crystal & space group & functional & result \\
\hline
Pb2O3 & P21/c & r2SCAN & slope of ω(P) for the highest-energy phonon 8.1 cm-1/GPa; mode gamma of the highest-energy phonon 1.11; smallest Gruneisen parameter of phonon modes at 50 cm-1 and above -1.4; incompressibility 77 GPa \\
BaCrF$_{6}$In & P3m1 & r2SCAN+U & net magnetic moment μ 0.33 μ_B/atom \\